* FeVO4·H2O (space group P-1): r²SCAN+U Bader volume averaged over Fe sites 7.6 Å^3, Bader volume averaged over V sites 7.5 Å^3, Bader volume averaged over O sites 15.4 Å^3, Bader volume averaged over H sites 1.7 Å^3
* LaPt2Al5 (space group Immm): r²SCAN Bader volume averaged over La sites 22.7 Å^3, Bader volume averaged over Pt sites 37.5 Å^3, Bader volume averaged over Al sites 10.4 Å^3
* HfZrPt2 (space group Amm2): r²SCAN Bader volume averaged over Hf sites 13.3 Å^3, Bader volume averaged over Zr sites 13.2 Å^3, Bader volume averaged over Pt sites 24.5 Å^3
* La6PtSe5 (space group C2/m): r²SCAN+rVV10 Bader volume averaged over La sites 23.1 Å^3, Bader volume averaged over Pt sites 36.4 Å^3, Bader volume averaged over Se sites 32.7 Å^3
* Ta6PtSb (space group Pm-3): r²SCAN Bader volume averaged over Ta sites 16.3 Å^3, Bader volume averaged over Pt sites 22.9 Å^3, Bader volume averaged over Sb sites 22.1 Å^3
* RbPbBiBr6 (space group P-31c): r²SCAN+rVV10 Bader volume averaged over Rb sites 29.7 Å^3, Bader volume averaged over Pb sites 25.6 Å^3, Bader volume averaged over Bi sites 22.1 Å^3, Bader volume averaged over Br sites 43.6 Å^3
* LiAg5Cl6 (space group C2/m): r²SCAN Bader volume averaged over Li sites 3.9 Å^3, Bader volume averaged over Ag sites 19.1 Å^3, Bader volume averaged over Cl sites 24.9 Å^3
* Ba3Ga2Sn7 (space group P2/m): r²SCAN Bader volume averaged over Ba sites 28.4 Å^3, Bader volume averaged over Ga sites 22.8 Å^3, Bader volume averaged over Sn sites 33.8 Å^3
* Ni2IrPt2 (space group R-3m): r²SCAN Bader volume averaged over Ni sites 10.5 Å^3, Bader volume averaged over Ir sites 15.4 Å^3, Bader volume averaged over Pt sites 15.6 Å^3
* In2AlAs3 (space group I-4m2): r²SCAN+rVV10 Bader volume averaged over In sites 22.8 Å^3, Bader volume averaged over Al sites 7.9 Å^3, Bader volume averaged over As sites 34.5 Å^3
* Pd3PtGe (space group C2/m): r²SCAN Bader volume averaged over Pd sites 15.6 Å^3, Bader volume averaged over Pt sites 17.3 Å^3, Bader volume averaged over Ge sites 11.7 Å^3
* AmMg3P3 (space group P63/mmc): r²SCAN Bader volume averaged over Am sites 21.1 Å^3, Bader volume averaged over Mg sites 6.8 Å^3, Bader volume averaged over P sites 38.8 Å^3
* CrMn3N (space group Pmn21): r²SCAN Bader volume averaged over Cr sites 13.4 Å^3, Bader volume averaged over Mn sites 12.9 Å^3, Bader volume averaged over N sites 9.9 Å^3
* KIn2PuI6 (space group R3): r²SCAN+U Bader volume averaged over K sites 23.4 Å^3, Bader volume averaged over In sites 34.4 Å^3, Bader volume averaged over Pu sites 23.3 Å^3, Bader volume averaged over I sites 55.5 Å^3
* Pt3Ag (space group Cmmm): r²SCAN Bader volume averaged over Pt sites 16.3 Å^3, Bader volume averaged over Ag sites 13.6 Å^3
* Ba5Hg (space group C2/m): r²SCAN Bader volume averaged over Ba sites 55.5 Å^3, Bader volume averaged over Hg sites 56.7 Å^3